DFT results

Within r2SCAN, cubic perovskite barium metasilicate is found to have a mass per unit volume of 6.51 g/cm3, an energy relative to competing phases of 521 meV atom⁻¹ and a cohesive energy of the solid of 5.77 eV/atom. Experiment gives BaSiO3 (P212121) a density of 4.4 g/cm³ (given as specific gravity).